{"formula": "η-Ti3N2", "sg": "R-3m", "xc": "PBEsol+DMFT", "electronic heat capacity coefficient γ [mJ/(mol K²)]": 6.035}
{"formula": "HfFe4Si3", "sg": "P4/mmm, tetragonal", "case": "under biaxial strain of -2% in the (001) plane", "xc": "PBEsol+DMFT", "electronic heat capacity coefficient γ [mJ/(mol K²)]": 8.968}
{"formula": "FeLaSi2", "sg": "P2_1/m, monoclinic", "xc": "PBEsol+DMFT", "electronic heat capacity coefficient γ [mJ/(mol K²)]": 5.004}
{"formula": "ScHfTi2Sb2", "sg": "I4mm", "xc": "PBEsol+DMFT", "electronic heat capacity coefficient γ [mJ/(mol K²)]": 14.694}
{"formula": "Co2Pt", "case": "(001) film, about 11 Å thick, with Ni for the outermost Co", "xc": "PBEsol+DMFT", "electronic heat capacity coefficient γ [mJ/(mol K²)]": 55.92}
{"formula": "InRh2Ba", "sg": "P6_3/mmc, hexagonal", "case": "(10-10) slab, film thickness 8.0 Å", "xc": "PBEsol+DMFT", "electronic heat capacity coefficient γ [mJ/(mol K²)]": 16.752}
{"formula": "Sn2CoCu4Ag", "sg": "Pmm2, orthorhombic", "xc": "PBEsol+DMFT", "electronic heat capacity coefficient γ [mJ/(mol K²)]": 23.464}
{"formula": "CdRh2Pt", "sg": "Cmmm, orthorhombic", "xc": "PBEsol+DMFT", "electronic heat capacity coefficient γ [mJ/(mol K²)]": 12.164}
{"formula": "VTiS2Te2", "sg": "P-6m2, hexagonal", "xc": "PBEsol+DMFT", "electronic heat capacity coefficient γ [mJ/(mol K²)]": 24.546}
{"formula": "SnInNi2", "sg": "Ama2, orthorhombic", "case": "pressure: 4 GPa", "xc": "PBEsol+DMFT", "electronic heat capacity coefficient γ [mJ/(mol K²)]": 4.696}
{"formula": "ordered Hf0.25Ti0.75P", "sg": "Pm-3m, cubic", "case": "at the lattice parameters of HfZr3P4", "xc": "PBEsol+DMFT", "electronic heat capacity coefficient γ [mJ/(mol K²)]": 4.578}
{"formula": "PtCo2W", "sg": "I-4m2, tetragonal", "case": "(100) slab, film thickness 3.7 Å", "xc": "PBEsol+DMFT", "electronic heat capacity coefficient γ [mJ/(mol K²)]": 102.64}